formula, space group, theory, result
FrAs4O6At, "P6/mmm, no. 191", r²SCAN+rVV10, ΔE_hull 0.0 meV/atom; density 5.66 g/cc; heat of formation with spin-orbit effects included -1.365 eV per atom
Sr2AcRuO6, "P2_1/c, no. 14", DFT-r2SCAN, ΔE_hull 57 meV/atom; E_coh per atom 5.63 eV per atom; density 6.56 g/cc; heat of formation with spin-orbit effects included -2.583 eV per atom